Calculated properties

formula & symmetry & theory & minimum calcium–magnesium bond distance d_min [Å] & NN Mg–Mg separation [Å] \\
\hline
CaMg₇ & Fm3̄m & r²SCAN & 3.29 & 3.29 \\